Calculations on AlHf$_{4}$C$_{2}$As in P$\bar{6}$m2 with DFT-r2SCAN yield a unit cell volume of 129.1 Å³ and a number of atoms in the cell of 8.
With PET-OMAD-S (machine-learned potential), we obtain for Ga$_{2}$AsBi in I$\bar{4}$2d a conventional cell volume (Z = 4) of 428.1 Å³ and a volume per atom of 26.76 Å³.